Formula; Space group; Theory; Remark; Result
NiAu; #129; r²SCAN; -; "conventional cell volume 56.33 Å³; number of atoms in the cell 4; volume per atom 14.08 Å³"
ErPdCu4; #216; r²SCAN; -; "cell volume (Z = 4) 338.4 Å³; volume per atom 14.10 Å³"
HfFeNi4; #160; r²SCAN; -; unit cell volume (hexagonal axes, Z = 3) 223.6 Å³
CuGaW2O8; #3; GGA-PBE; -; cell volume (Z = 1) 132.7 Å³
CmPS3; #2; r2SCAN+rVV10; -; "unit cell volume 479.2 Å³; number of atoms in the cell 20; volume per atom 23.96 Å³"
Be8Mn4Pd; #139; GGA-PBE; -; "unit cell volume 263.9 Å³; number of atoms in the cell 26"
Pt2Cu3; #12; SG4; -; "unit-cell volume 129.7 Å³; number of atoms in the cell 10; volume per atom 12.97 Å³"
Zr2BiN; #194; GGA-PBEsol; -; "cell volume 141.9 Å³; number of formula units Z 2; volume per atom 17.74 Å³"
MoW; Amm2; SevenNet-0 (machine-learned potential); -; "cell volume V (16 atoms) 257.6 Å³; volume per atom 16.10 Å³"
MgGaInSe2STe; P1; GGA-PBEsol; -; "unit-cell volume (7 atoms) 189.4 Å³; volume per atom 27.05 Å³"
K5AgO2Po; #123; r2SCAN+D3(BJ)-ATM; -; cell volume V (Z = 1) 269.2 Å³
YPd4Cu2In; R-3m; GGA-PBEsol; -; "volume of the unit cell (hexagonal axes) 379.2 Å³; number of formula units Z 3"
AcHCl2; #194; rev-vdW-DF2; -; "cell volume (Z = 2) 196.9 Å³; volume per atom 24.61 Å³"
LiO4Cl; I-42m; HSE; doubtful: it relaxed to a cell whose proportions differ from the given one's by over 8%; cell volume (12 atoms) 151.2 Å³
Si2ZrTiO8; Imm2; GGA-PBEsol; -; unit cell volume (24 atoms) 232.3 Å³
LaY2S4; #166; r2SCAN+rVV10; -; "volume of the conventional unit cell (hexagonal axes) 530.7 Å³; number of atoms in the cell 21; volume per atom 25.27 Å³"
rutile WO2; -; r²SCAN; -; "unit cell volume 66.56 Å³; number of formula units Z 2; volume per atom 11.09 Å³"
Cr2Rh5Pt; I4/mmm; GGA-PBEsol; -; volume of the unit cell (16 atoms) 212.3 Å³
NaCuS; #63; GGA-PBEsol; -; "unit cell volume 210.8 Å³; number of atoms in the cell 12; volume per atom 17.56 Å³"
Sr2Rh12Sn7; P-6; GGA-PBEsol; -; conventional cell volume (Z = 1) 382.2 Å³
CaBi2ZrO6; #187; r²SCAN; -; "volume of the conventional unit cell 157.9 Å³; number of atoms in the cell 10"
AlN; #216; DFT-LDA; -; volume of the conventional unit cell (Z = 4) 82.23 Å³
Pd2Sb2S5; #164; r²SCAN; -; volume of the conventional unit cell (Z = 1) 186.2 Å³
ZrRu7; #225; GFN1-xTB (tight binding); -; "cell volume 507.6 Å³; number of formula units Z 4"